Computed values

- Nb$_{3}$AsTe$_{3}$ in P6$_{3}$/m: r²SCAN, harmonic, at constant volume harmonic heat capacity at 298 K by r2SCAN 165.2 J/(mol K)
- ordered BeTe$_{0.75}$S$_{0.25}$ in P$\bar{4}$3m: PET-OMAD-S (machine-learned potential) direction-averaged CLTE at 300 K 8.452 10⁻⁶/K, macroscopic Grüneisen parameter at 300 K 0.961, isobaric heat capacity at 300 K 40.78 J/(mol K), absolute entropy at 298.15 K 48.42 J/(mol K)
- La$_{3}$CuCl$_{3}$ in Pm$\bar{3}$m: PBEsol, harmonic PBEsol first phonon gap edge ratio (upper/lower, 1 if gapless) 1.44, PBEsol zero-point energy 22.4 meV/atom, vibrational contribution to the entropy at T = 298 K from DFT-PBEsol 297.5 J/(mol K), PBEsol harmonic phonon heat capacity C$_{V}$ at 298 K 168.7 J/(mol K)
- Li$_{4}$BaAl in P$\bar{3}$m1, element: Ba: PBEsol, harmonic, at constant volume PBEsol harmonic phonon heat capacity C$_{V}$ at 298 K 133.8 J/(mol K)